Simulation summary

K5I4Cl in Immm by r2SCAN+rVV10 -> electron density-of-states effective mass 0.36 m_e, conduction band effective density of states Nc at 300 K 5.4e+18 cm^-3, ΔE to next CB 0.95 eV, effective mass of a hole (m*h) 2.1 m_e, density-of-states mass md* for holes 2.4 m_e, NV (300 K) 9.2e+19 cm^-3
CsTiP2S8 in Cc by r2SCAN+rVV10 -> electron density-of-states effective mass 14 m_e, conduction band effective density of states Nc at 300 K 1.3e+21 cm^-3, ΔE to next CB 0.00 eV, effective mass of a hole (m*h) 4.2 m_e, density-of-states mass md* for holes 4.1 m_e, NV (300 K) 2.1e+20 cm^-3